{"formula": "Pd8InP2", "sg": "C2/m", "xc": "r2SCAN", "absorption of a small sphere in water (400 to 700 nm) [μm²/μm³]": 21, "absorption of a small sphere in water (700 to 1350 nm) [μm²/μm³]": 5.3}
{"formula": "PbSe", "sg": "Pm-3m", "xc": "r²SCAN+rVV10", "absorption of a small sphere in water (400 to 700 nm) [μm²/μm³]": 6.6, "absorption of a small sphere in water (700 to 1350 nm) [μm²/μm³]": 2.0}
{"formula": "La2Zn5Ge3", "sg": "Ibam", "xc": "r2SCAN", "absorption of a small sphere in water (400 to 700 nm) [μm²/μm³]": 12, "absorption of a small sphere in water (700 to 1350 nm) [μm²/μm³]": 4.5}
{"formula": "Ca2La3Ir2", "sg": "C2/m", "xc": "r2SCAN", "absorption of a small sphere in water (400 to 700 nm) [μm²/μm³]": 21, "absorption of a small sphere in water (700 to 1350 nm) [μm²/μm³]": 6.0}